First-principles data

r2SCAN+rVV10 gives KLi₂LaSb₂ (potassium lithium lanthanum antimonide) (No. 164) a volume of 28.7 Å3/atom.